Calculated properties

| compound | space group | theory | remark | result |
|---|---|---|---|---|
| triclinic TlC3H2Se | P-1 | r2SCAN+SOC | - | σ/τ in the direction of maximum conductivity at zero doping and T = 900 K 0.0016 ×10¹⁸ per Ω m s; undoped σ/τ along the second-best conducting axis at 900 K 0.0015 ×10¹⁸ per Ω m s; smallest principal value of intrinsic σ/τ at 900 K 0.00033 ×10¹⁸ per Ω m s |
| Ba2MgP2 | Cmc21 | r2SCAN+SOC | - | relaxation-time-normalized electrical conductivity of the undoped crystal at 600 K 2.7e-05 ×10¹⁸ per Ω m s; relaxation-time-normalized electrical conductivity of the undoped crystal at 900 K 0.0028 ×10¹⁸ per Ω m s |
| orthorhombic HfZnBa2S5 | Cmc21 | HSE06+SOC | - | relaxation-time-normalized electrical conductivity of the undoped crystal at 900 K 5.3e-05 ×10¹⁸ per Ω m s |
| hexagonal In2SrP2 | P63/mmc | r2SCAN+SOC | The undoped crystal's own electrons and holes change the coefficient by 10 μV/K or more up to 10¹⁸ per cm³ at 900 K, and the second set's often at heavier doping and lower temperature too. Those values hang on the gap, and on giving electrons and holes the same relaxation time. r2SCAN usually makes a gap too narrow. HSE06 gives these bands a gap of 1.03 eV | relaxation-time-normalized electrical conductivity of the undoped crystal at 600 K 0.00091 ×10¹⁸ per Ω m s; relaxation-time-normalized electrical conductivity of the undoped crystal at 900 K 0.029 ×10¹⁸ per Ω m s |
| Ruddlesden–Popper SnCs2I2Cl2 | - | r2SCAN+SOC | - | relaxation-time-normalized electrical conductivity of the undoped crystal at 900 K 0.00076 ×10¹⁸ per Ω m s |
| tetragonal TbSF | P4/nmm | r2SCAN+SOC | - | relaxation-time-normalized electrical conductivity of the undoped crystal at 900 K 0.00026 ×10¹⁸ per Ω m s |
| tetradymite-type Sb2Te2Se | - | HSE06+SOC | - | relaxation-time-normalized electrical conductivity of the undoped crystal at 600 K 0.43 ×10¹⁸ per Ω m s; relaxation-time-normalized electrical conductivity of the undoped crystal at 900 K 1.3 ×10¹⁸ per Ω m s |
| ZnGaAlTe4 | I-4 | HSE06+SOC | - | intrinsic a-axis conductivity normalised by the relaxation time τ at 900 K 0.00015 ×10¹⁸ per Ω m s; σ_cc/τ at zero doping and T = 900 K 0.00013 ×10¹⁸ per Ω m s |